First-principles data

compound & symmetry & method & result \\
\hline
Ba(IO3)2 & C2/c & r²SCAN & rms displacement of O along the a axis at 298 K 0.135 Å; rms displacement of O along the b axis at 298 K 0.151 Å; √⟨u_c²⟩ of O at 298 K 0.134 Å \\
NaCrF$_4$ (sodium chromium fluoride) & P2$_1$/c & r2SCAN+U & bandgap pressure coefficient α$_P$ 21.2 meV/GPa; theoretical volumetric deformation potential of the energy gap -1.02 eV; theoretical a$_V$ (lowest direct gap) -0.86 eV; volume dependence of the magnetic moment, ∂ln m/∂ln V 0.01; inverse volume compressibility 48.1 GPa \\